According to r2SCAN shifted to the HSE06 gap, Ag2NpO10P2 [C2/m] has a calculated optical absorption onset relative to Eg of 0.61 eV, a lowest photon energy with direct absorption coefficient α_dir ≥ 10 μm⁻¹ of 3.46 eV, an α_dir(589 nm) of 0.00 per μm and an ideal solar cell efficiency for a 0.5 μm thick absorber with direct absorption only of 4.2 %.

At the r²SCAN level, La2GeRuO8 [C2] shows a mean atomic volume of 13.4 Å^3/atom.

At the r²SCAN level, RhNi2Ta2 [P4/mbm] shows a mean atomic volume of 14.0 Å^3/atom.

According to r²SCAN, Sr2Zn2As3 [C2/m] has an electron effective mass along b of 0.19 m0, an electron effective mass at 2° from c* of 0.23 m0 and an effective mass mn* for electrons 2° away from the a axis of 0.98 m0.

According to r²SCAN, Ga4Cu2Sr3 [C2/m] has a mean Bader basin volume V_Bader of Sr of 20.7 Å3, a mean Bader basin volume V_Bader of Cu of 21.8 Å3 and a mean Bader basin volume V_Bader of Ga of 27.0 Å3.

At the r²SCAN level, GaAgSr [C2/m] shows a principal EFG component Vzz at the Sr site of 1.64 ×10²¹ V/m², an EFG asymmetry parameter η at the Sr site of 0.21, a Sr quadrupolar coupling constant CQ (absolute value) of 12.1 MHz, a highest zero-field quadrupole resonance frequency of the Sr nuclei of 2.01 MHz, a principal EFG component Vzz at the Ag site of -8.26 ×10²¹ V/m² and an EFG asymmetry parameter η at the Ag site of 0.46.

According to HSE, the O(1s) photoemission peak of thortveitite-type Y2Si2O7 has a BE relative to the VBM of 527.05 eV.

According to r²SCAN, Mg7Rh3 [C2/m] has a reflectance (λ = 450 nm) of 50 %, a reflectance (λ = 550 nm) of 55 %, a reflectance (λ = 633 nm) of 53 % and a reflectance (λ = 650 nm) of 53 %.

At the r²SCAN level, Ru3ZrB [Pm-3m] shows a mean Bader basin volume V_Bader of Zr of 12.7 Å3, a mean Bader basin volume V_Bader of Ru of 16.7 Å3 and a mean Bader basin volume V_Bader of B of 6.4 Å3.

According to r2SCAN+U, CuMnTe4O10 [P42/nbc] (at 300 K) has a 100 × F_cubic/F_harmonic at classical thermal displacements of 16, a percentage of the inverse lifetime of heat-carrying phonons due to four-phonon collisions of 17 and a percentage contribution of tunneling to thermal conductivity of 32.

According to r2SCAN+rVV10, SeO2 [P42/mbc] has an ab-plane effective electron mass of 1.3 m0 and an electron effective mass me* along the c direction of 0.38 m0.

At the r²SCAN level, ScSi3 [I4/mmm] shows a theoretical density of 3.43 g cm⁻³, an E_hull (compound itself excluded from the hull) of 166 meV per atom, a cohesive energy of 4.78 eV/atom and a N(EF) of 0.38 per eV per atom.

According to r2SCAN+DMFT at 600 K with a fixed double counting, Ta2TiC3 [P-3m1] (double counting: fixed, bands: r2scan, kelvin: 600) has a magnetic-ion contribution to the states at the poorer edge of the DMFT gap (0 if there is no gap or a wide band sets it) of 0.00 %.

According to HSE, Mn4RhS8 [C2/m] has a calculated direct band gap of 0.35 eV.

At the r²SCAN level, InAuO2 [R-3m] shows an average phonon frequency of 291 cm⁻¹, a Debye characteristic temperature from the first moment of the phonon spectrum of 557 K, a largest gap in the phonon spectrum of 59 cm⁻¹, a zero-point vibrational energy of 54.0 meV per atom and an isochoric specific heat capacity (298 K) of 0.237 J/(g K).

According to HSE, TiBaF6 [R-3] has a calculated E_gap of 7.21 eV.